## Cs2KInBr4 (I4/mmm, #139)
r2SCAN-L results
cell volume V (Z = 2): 678.2 Å³

## Co4ZrNbGe4 (Cmmm, #65)
DFT-PBEsol results
cell volume V (20 atoms): 276.9 Å³

## Al3P2As (C222, #21)
DFT-r2SCAN results
cell volume V: 509.7 Å³
number of atoms in the cell: 24

## NaNbO3 (P4mm, #99)
DFT-HSE06 results
cell volume V: 61.65 Å³
number of atoms in the cell: 5

## Sr3PCl3 (Pm-3m, #221)
PET-OMat-S (machine-learned potential) results
cell volume V (Z = 1): 221.9 Å³

## RbSb (P212121, #19)
optB86b-vdW results
cell volume V: 669.6 Å³
number of atoms in the cell: 16

## Zr3Ge3Ta2C2 (Fmmm, #69)
OFR2 results
cell volume V (40 atoms): 659.0 Å³

## Ti4S2Se5Te (P3m1, #156)
rVV10 results
cell volume V (12 atoms): 269.4 Å³

## Sr2RuH6 (Fm-3m, #225)
DFT-r2SCAN results
cell volume V (Z = 4): 437.4 Å³

## C17H12N2O (P-1, #2)
r2SCAN+rVV10 results
cell volume V (Z = 2): 628.5 Å³
volume per atom: 9.820 Å³

## Ba6AlSb2 (P-62m)
r2SCAN+rVV10 results
cell volume V: 381.9 Å³
number of formula units Z: 1

## perovskite Ti3AlC
DFT-PBE results
cell volume V: 73.24 Å³
number of formula units Z: 1

## SnSi5C6 (Cm, #8)
DFT-PBEsol results
cell volume V: 269.4 Å³
number of atoms in the cell: 24

## CrV2O5 (Cc)
r2SCAN+U results
cell volume V (Z = 4): 325.1 Å³
volume per atom: 10.16 Å³

## Zn2STe (R3m, #160)
DFT-PBEsol results
cell volume V (hexagonal axes): 562.8 Å³
number of formula units Z: 6
volume per atom: 23.45 Å³

## IrCo4 (I4/m)
DFT-r2SCAN results
cell volume V (Z = 2): 118.1 Å³

## Sc2Rh4InGa (P4/mmm, #123)
DFT-r2SCAN results
cell volume V: 124.4 Å³
number of atoms in the cell: 8
volume per atom: 15.55 Å³

## CaTeI (P21/c, #14)
r2SCAN+rVV10 results
cell volume V (Z = 4): 393.1 Å³

## CaCu2GeSe4 (I-42m, #121)
DFT-PBE results
cell volume V: 396.8 Å³
number of formula units Z: 2

## Ag2PdO2 (Immm, #71)
DFT (LDA) results
cell volume V (10 atoms): 127.5 Å³

## MoSiGe (P3212, #153)
DFT-HSE06 results
cell volume V: 125.9 Å³
number of atoms in the cell: 9
volume per atom: 13.98 Å³

## MoCoCdAl9 (P-6m2, #187)
DFT-PBE results
remark: doubtful
cell volume V: 199.0 Å³
number of formula units Z: 1

## Cu5GeO4 (P21/c, #14)
DFT-HSE06 results
cell volume V: 488.0 Å³
number of formula units Z: 4

## LaMg2Cu (Cmcm, #63)
DFT-r2SCAN results
cell volume V (16 atoms): 374.7 Å³

## Ga2Al2P3As (Pm, #6)
DFT-PBEsol results
cell volume V: 167.1 Å³
number of formula units Z: 1

## rock-salt SiC
non-SCC DFTB (tight binding) results
cell volume V: 91.06 Å³
number of formula units Z: 4
volume per atom: 11.38 Å³

## Ca10Ac5P4NI20 (P1, #1)
DFT-r2SCAN results
cell volume V: 3166 Å³
number of atoms in the cell: 80
volume per atom: 39.58 Å³

## Mg2TeS (Cm, #8)
DFT-r2SCAN results
cell volume V (24 atoms): 661.9 Å³

## Pd3Pt3GeSi2 (P-6, #174)
DFT-r2SCAN results
cell volume V (9 atoms): 132.5 Å³
volume per atom: 14.72 Å³

## ZrNb2Mo (P4/mmm, #123)
DFT (LDA) results
cell volume V (4 atoms): 69.61 Å³

## YNiSi3 (Cmmm, #65)
vdW-DF-cx results
cell volume V (Z = 4): 321.8 Å³

## cubic Hf3N4
vdW-DF2 results
cell volume V: 329.0 Å³
number of formula units Z: 4